Simulation summary

Crystal, Space group, Theory, Conventional cell volume [Å³], Number of formula units Z, Volume per atom [Å³]
tetragonal RuNiIr, "I4mm, no. 107", DFT-PBEsol, 76.26, 2, 12.71